DFT results

crystal	symmetry	method	result
trigonal CrO8RbTe2	P-3	r²SCAN	unit cell volume 202.0 Å³; number of formula units Z 1; volume per atom 16.83 Å³
chalcopyrite lithium indium telluride	-	GGA-PBEsol	unit cell volume (16 atoms) 523.0 Å³; volume per atom 32.69 Å³